Calculated properties

DFT-r2SCAN predicts that α-GeSe (Pnma) (temperature: 300, carriers: holes, doping: 19) has a relative contribution of polar optical phonons to hole scattering in the pure crystal at room temperature of 90 % and a polar optical phonon scattering rate of holes in the pure crystal at room temperature of 52.3 per ps.